DFT results

Task: estimate the r²SCAN result for Sr2Rh3CuSb4 (P-4m2).
Answer: DOS at EF with SOC 0.49 per eV per atom

Task: estimate the r²SCAN+rVV10 result for CsCdPuTe3 (Cmcm).
Answer: width of the fully spin-polarized energy window below the VBM 0.64 eV and opposite-spin CBM relative to the overall CBM 1.24 eV

Task: estimate the PBE0 result for a nearest-neighbor F_O–S_O pair in monoclinic HfO₂ (remark: F_O–S_O(+5) may not be converged; a level of F_O–S_O may be missing).
Answer: ε(+5/+3) − Ev 1.60 eV

Q: What does r²SCAN give for Gd₄Si₃S₁₂ (R3c) (calculated at 300 K)?
A: The heat-carrier mean free path (median) is 7.1 nm, the v_median of heat-carrying phonons is 1.7 km/s and the median relaxation time of heat-carrying phonons is 4.6 ps.

Task: estimate the r²SCAN result for Lu₄B₃C₄ (P1̄).
Answer: optical dielectric constant (real part, 633 nm) 4.7 and ε2 at 633 nm 8.4

Q: What does r²SCAN give for IrCa₆Sr₂ (Fm3̄m)?
A: The superconducting critical temperature Tc at μ* = 0.10 is 0.00 K and the superconducting critical temperature Tc at μ* = 0.16 is 0.00 K.

Q: What does r²SCAN+rVV10 give for PuNpRb₂S₄ (P2/m)?
A: The net spin moment is 1.12 Bohr magnetons per atom.

Q: What does r²SCAN give for In_W in a sheet of MoWSSe₃ (sublattice concentration 1/6)?
A: The lattice parameter along the a axis is 3.336 angstrom, the unit-cell edge length b is 5.775 angstrom, the vertical distance between the top and bottom atoms is 3.424 angstrom, the average distance from the impurity site to the 6 nearest atoms is 2.690 angstrom and the relative variation of the area per atom is 3.200 %.

Task: estimate the r²SCAN result for AgRhP₂O₈ (P1̄).
Answer: averaged Ag self-IFC 154 N/m, averaged Rh self-IFC 591 N/m, averaged P self-IFC 809 N/m and averaged O self-IFC 319 N/m

Task: estimate the DD-RSH-CAM result for V_Se in AgLaSrSe₂S (Cmcm) (remark: further charges may be stable).
Answer: ε(+2/+1) − Ev 1.36 eV, Ec − ε(+2/+1) 1.19 eV, ε(+1/0) − Ev 1.75 eV and donor ionization energy (+1/0) 0.81 eV

Q: What does PBEsol give for Si_Sn× (next to 4 Ge) in SnGe₄Si (Pm) (relative to the pure elements, supercell of 24 atoms)?
A: The formation enthalpy is -0.04 eV.

Task: estimate the r²SCAN result for Co5NiSe8 (F-43m) (on the lattice of Co5NiS8).
Answer: avg. NN distance rNN 2.156 angstrom and average of the 4 shortest interatomic distances from the Se site 2.223 angstrom